Simulation summary

DFT-r2SCAN gives NaCaLaBr6 (space group P3) (-0.75% biaxial strain in the (11-20) plane) a lattice parameter c of 4.539 Å, a density of 4.473 g cm⁻³, an average nearest-neighbor distance of 3.049 Å, a shortest Ca nearest-neighbour distance of 3.095 Å, a longest center-to-vertex distance in the Ca coordination polyhedron of 3.225 Å and a strain perpendicular to the (11-20) plane of 0.826 %.

r²SCAN+rVV10 gives amorphous TiO2-ZrO2-SiO2 (29 mol% ZrO2 and 23 mol% SiO2, balance TiO2) (remark: a learned potential made the glass) a site-averaged O Born charge of -2.32 e, a site-averaged Si Born charge of 3.80 e, a site-averaged Ti Born charge of 4.71 e and a site-averaged Zr Born charge of 5.24 e.

DFT-r2SCAN predicts that Al2CNiSc3 (space group Fd-3m) has an electric field gradient Vzz at C of 0.71 ×10²¹ V/m² and an EFG asymmetry parameter η at the C site of 0.00.

DFT-HSE06 gives C15H12FN3O (space group P21) a calculated band gap of 3.68 eV.